Computed values

| Compound | Symmetry | Method | Remark | Formation energy from the elements [eV atom⁻¹] |
|---|---|---|---|---|
| WCrB2 | Amm2 | r2SCAN | - | -0.40 |
| TlSiTe3 | P-31m | r²SCAN+SOC | doubtful: it includes the strain energy of another functional's geometry | -0.11 |